r2SCAN+U, quasi-harmonic to first order, at constant pressure run on MgNiO2 (R-3m) finished: heat capacity at constant pressure at room temperature (r2SCAN+U) = 78.4 J/(mol K)
PET-OMAD-S (machine-learned potential) run on SrPd2P2 (I4/mmm) finished: lowest optical phonon frequency at Γ (imaginary shown as negative) = 88.45 cm-1, directionally averaged linear coefficient of thermal expansion (CTE) at room temperature = 14.67 ×10⁻⁶ K⁻¹, thermodynamic Grüneisen parameter γ_th at room temperature = 2.198, C_p at room temperature = 119.70 J/(mol K), entropy at 298.15 K = 168.15 J/(mol K)
PBEsol, harmonic run on scheelite-type sodium technetate(VII) (NaTcO4) (I4_1/a), element: Na finished: PBEsol first phonon gap edge ratio (upper/lower, 1 if gapless) = 1.41, ZPE (PBEsol) = 66.0 meV atom⁻¹, harmonic lattice entropy at 298 K from PBEsol phonons = 152.4 J/(mol K), harmonic C_v(298 K) from PBEsol = 114.0 J/(mol K), normalized first moment of the Na partial phonon DOS (PBEsol) = 127 cm-1, DFT-PBEsol per-axis ⟨u²⟩^(1/2) of Na at T = 298 K = 0.165 Å
PET-OMAD-S (machine-learned potential) run on Ta3TiC4 (P4/mmm) finished: lowest optical phonon frequency at Γ (imaginary shown as negative) = 102.8 cm-1, directionally averaged linear coefficient of thermal expansion (CTE) at room temperature = 5.269 ×10⁻⁶ K⁻¹, linear thermal expansivity normal to the c-axis at room temperature = 6.385 ×10⁻⁶ K⁻¹, α_c at room temperature = 3.039 ×10⁻⁶ K⁻¹, thermodynamic Grüneisen parameter γ_th at room temperature = 1.666, C_p at room temperature = 145.44 J/(mol K)
DFT-PBEsol run on Ga2NP (P-4m2) finished: lowest optical phonon frequency at Γ (imaginary shown as negative) = 126.3 cm-1, directionally averaged linear coefficient of thermal expansion (CTE) at room temperature = 5.528 ×10⁻⁶ K⁻¹, linear thermal expansivity normal to the c-axis at room temperature = 6.459 ×10⁻⁶ K⁻¹, α_c at room temperature = 3.667 ×10⁻⁶ K⁻¹, thermodynamic Grüneisen parameter γ_th at room temperature = 0.885, C_p at room temperature = 82.44 J/(mol K)
a learned potential, quasi-harmonic to first order, at constant pressure, on a structure that the potential relaxed and DFT didn't run on Tl2Sr2O3 (I213) finished: MLIP-predicted specific heat at constant pressure at room temperature = 165.9 J/(mol K)
r2SCAN, harmonic run on Rh8Cu3AlSn4 (Pm-3m), element: Sn finished: band-edge frequency ratio f_upper/f_lower of the first phononic bandgap calculated with r2SCAN (1 if no gap exists) = 1.12, r2SCAN-calculated energy of zero-point motion = 29.9 meV atom⁻¹, harmonic vibrational entropy at 298 K from r2SCAN = 538 J/(mol K), Sn phonon band center from r2SCAN = 161 cm-1, mean force constant of Sn (r2SCAN) = 204 N/m, RMS displacement of Sn along one axis at 0 K (r2SCAN) = 0.0325 Å
DFT-PBEsol run on BaAgAs (P6_3/mmc) finished: lowest optical phonon frequency at Γ (imaginary shown as negative) = 64.11 cm-1, directionally averaged linear coefficient of thermal expansion (CTE) at room temperature = 14.82 ×10⁻⁶ K⁻¹, linear thermal expansivity normal to the c-axis at room temperature = 13.52 ×10⁻⁶ K⁻¹, α_c at room temperature = 17.43 ×10⁻⁶ K⁻¹, thermodynamic Grüneisen parameter γ_th at room temperature = 1.479, C_p at room temperature = 74.52 J/(mol K)